Crystal  Symmetry  Theory  Result
RbAuBr3Cl  Pc  DFT-HSE06  theoretical min. direct gap 2.55 eV
RaPbF4  P4/nmm  DFT-HSE06  theoretical min. direct gap 5.26 eV
LiAuSe  Fddd  DFT-HSE06  theoretical min. direct gap 2.48 eV; theoretical fundamental gap including spin–orbit effects 2.13 eV
cadmium nickel fluoride CdNi2F6  P42/mnm  r2SCAN+U  theoretical min. direct gap 4.27 eV